Bi2SSeTe (C2/m) | rev-vdW-DF2 | lattice constant a: 19.83 angstrom | b: 4.199 angstrom | c: 7.253 angstrom | calculated density: 7.295 g cm⁻³ | mean NN distance: 2.929 angstrom | β angle of the conventional unit cell: 98.17 °
trigonal W$_3$Te$_2$Se$_2$S$_2$ (P3m1) | HSE | calculated smallest valence-to-conduction band separation at the same k-point: 0.29 eV | calculated band gap including spin-orbit coupling: 0.00 eV